rigid-ion Morse (force field) run on barium calcium zirconium oxide (BaCaZr2O6) in Amm2 finished: unit cell volume = 288.9 Å³, number of formula units Z = 2
PBE+rVV10L run on lead hafnate in P4mm finished: unit cell volume = 71.70 Å³, number of atoms in the cell = 5, volume per atom = 14.34 Å³
MACE-MPA-0 (machine-learned potential) run on Mg2Zn2SnGe3O12 in R3 finished: unit cell volume (hexagonal axes) = 636.5 Å³, number of formula units Z = 3
LDA run on beryllium oxide in Pm-3n finished: unit cell volume = 97.74 Å³, number of atoms in the cell = 12
OFR2 run on cobalt hafnium fluoride (CoHfF6) in R-3 (remark: doubtful: the cell isn't fully relaxed) finished: unit cell volume (hexagonal axes, Z = 3) = 331.2 Å³, volume per atom = 13.80 Å³
r2SCAN run on WSi2N4 in P63/mmc finished: unit cell volume (14 atoms) = 146.4 Å³, volume per atom = 10.46 Å³
r2SCAN run on bct tin in I4/mmm finished: unit cell volume (2 atoms) = 54.18 Å³
r2SCAN run on potassium rhodium nitride (K2RhN2) in P-3m1 finished: unit cell volume (Z = 1) = 113.0 Å³
r2SCAN run on intermetallic Hf2Ru in I4/mmm finished: unit cell volume = 110.7 Å³, number of atoms in the cell = 6
revPBE+D3(BJ) run on tetragonal cesium lead iodide finished: unit cell volume (Z = 2) = 485.1 Å³
LDA run on LaW2Si2C in P4/mmm finished: unit cell volume (6 atoms) = 94.62 Å³, volume per atom = 15.77 Å³
r²SCAN+rVV10 run on thallium lutetium manganese selenide (TlLuMnSe3) in Cmcm finished: unit cell volume = 624.0 Å³, number of atoms in the cell = 24, volume per atom = 26.00 Å³